{"compound": "AlInP2(112) [zincblende (110)] on top of SiGe(110), lattice match 2", "method": "HSE06", "remark": "not checked against measurements", "valence offset (film less substrate) [eV]": -0.92}
{"compound": "Pb2Al2Si2O9", "space_group": "Pbcn, #60", "method": "r2SCAN", "gap slope with pressure [meV/GPa]": -57.0, "computed gap slope with log volume [eV]": 5.89, "computed least direct gap slope with log volume [eV]": 6.13, "hydrostatic bulk modulus [GPa]": 103}